Simulation summary

Formula & Space group & System & lab value & Theory & Remark & Result \\
\hline
Ga2Al3P4As & Imm2 & at 2 GPa & - & HSE06 & - & lowest optical-branch frequency at the BZ center (negative for an imaginary mode) 79.88 cm^-1 \\
Ga3Ba6O & Cmc21, orthorhombic & - & - & r²SCAN & - & maximum local moment m_max 0.39 μ_B; μ_0M_s 0.03 T; absolute value of the spin polarization at EF 71 %; energy gain of the FM state over the most stable alternative spin configuration 27 meV per magnetic atom \\
chalcopyrite AlAgTe2 & - & Te interstitial, at the chemical potential limit most favorable to the defect & - & r²SCAN+rVV10 with HSE06 band edges & further charges may be stable & formation energy for EF in the middle of the band gap 2.03 eV \\
CuPt3Co3 & Cm, monoclinic & - & - & r²SCAN & - & lattice parameter along the a axis 8.793 Å; lattice constant b 2.684 Å; unit-cell edge length c 7.812 Å; density 14.92 g cm⁻³; ⟨dNN⟩ 2.573 Å; conventional-cell β 94.60 degrees \\
AlInZnTe3Se & P1, triclinic & - & - & r²SCAN with spin–orbit coupling & - & undoped Seebeck coefficient along the best-conducting direction at 900 K 32 μV/K; intrinsic Seebeck coefficient along the second most conductive axis at 900 K -198 μV/K; intrinsic Seebeck coefficient along the least conductive principal axis at 900 K -316 μV/K \\
ordered Ta0.5Nb0.5 & Fd-3m, cubic & - & Ta0.5Nb0.5 (alloy, Im-3m): Debye temperature 261 K & GGA-PBEsol & - & Debye characteristic temperature from elastic data 270.3 K \\
Sn3Pt4Ba2As & P-4m2, tetragonal & - & - & r²SCAN & - & V/N 23.6 A^3/atom \\
Pb2Sn2MgSe5 & R3m & - & - & PET-OMat-S (machine-learned potential) & - & ΔEf -0.62 eV atom⁻¹ \\
AlNi7 & Fm-3m, cubic & Cd substitutional on Al, 1 out of 4 & - & PBEsol+DMFT & - & maximum PM-phase persistent d-shell moment 0.239 μ_B; largest instantaneous d-shell magnetic moment 1.052 μ_B \\
C3H5N5O2 & C2/c, monoclinic & - & - & r²SCAN+rVV10 & - & first-neighbor distance r(H–N) 1.01 Å; first-neighbor distance r(H–O) 1.04 Å; first-neighbor distance r(C–H) 1.09 Å; first-neighbor distance r(C–O) 1.21 Å; minimum N–N interatomic distance 1.30 Å; first-neighbor distance r(C–N) 1.34 Å \\
HfTaW4 & F-43m & - & - & r²SCAN & - & R(450 nm) 60 %; R(550 nm) 57 %; R(633 nm) 57 %; R(650 nm) 57 % \\
Ni4La3Ca3 & Amm2, orthorhombic & - & - & r²SCAN & - & DOS at EF 0.74 per eV per atom \\